crystal & symmetry & functional & unit cell volume (Z = 2) [Å³] & volume per atom [Å³] \\
\hline
RbTlCdI$_{4}$ & No. 11 & r²SCAN+rVV10 & 591.9 & 42.28 \\